Simulation summary

Th3Ba2Na3F18 (Im-3m, No. 229) by r²SCAN+rVV10, harmonic, at constant volume → harmonic heat capacity at 298 K by r2SCAN 582 J/(mol K)
SiTe (Cmc2_1, No. 36) by r²SCAN+D4, harmonic, at constant volume → harmonic heat capacity at 298 K by r2SCAN 44.4 J/(mol K)
Ti4Ge3Si (P21/m) by r²SCAN, harmonic, at constant volume → harmonic heat capacity at 298 K by r2SCAN 178.4 J/(mol K)
Sn8Ti13N7 (R-3m, No. 166) by r²SCAN, harmonic, at constant volume → harmonic heat capacity at 298 K by r2SCAN 594 J/(mol K)
SnHgS3 (Cmc2_1, No. 36) by r²SCAN+rVV10, harmonic, at constant volume → harmonic heat capacity at 298 K by r2SCAN 115.0 J/(mol K)
Zn3Nb3N (Fd-3m, No. 227), element: N by r²SCAN, harmonic, at constant volume → harmonic heat capacity at 298 K by r2SCAN 155.4 J/(mol K)
MoSi2-type Al2Fe by r²SCAN, harmonic, at constant volume → harmonic heat capacity at 298 K by r2SCAN 63.0 J/(mol K)
orthorhombic perovskite ZrCaO3 by r²SCAN, harmonic, at constant volume → harmonic heat capacity at 298 K by r2SCAN 100.0 J/(mol K) [measured: heat capacity 96.57 J/(mol K) (perovskite, 298.15 K)]
TaCuRb2Te2Se2 (Fdd2, No. 43) by r²SCAN+rVV10, harmonic, at constant volume → harmonic heat capacity at 298 K by r2SCAN 192.8 J/(mol K)
CuMg3O4 (I4/mcm) by r²SCAN, harmonic, at constant volume → harmonic heat capacity at 298 K by r2SCAN 152.8 J/(mol K)
La4As3 (I-43d, No. 220) by r²SCAN, harmonic, at constant volume → harmonic heat capacity at 298 K by r2SCAN 170.1 J/(mol K)
PtFe4 (I4/m, No. 87) by r²SCAN, harmonic, at constant volume → harmonic heat capacity at 298 K by r2SCAN 114.5 J/(mol K)